Simulation summary

SbNbO4 (space group Cmc21, orthorhombic), (001) in-plane biaxial strain of -0.8% by HSE => cell length a 3.882 Å, lattice parameter b 14.59 Å, unit-cell parameter c 5.872 Å, volumetric mass density 5.567 g/cm3, ⟨dNN⟩ 1.935 Å, shortest Sb–neighbor distance in the first coordination shell 1.992 Å; vs lab value: unstrained SbNbO4 (stibiocolumbite, Pna21): density 5.728 g/cm³ (calculated from X-ray cell)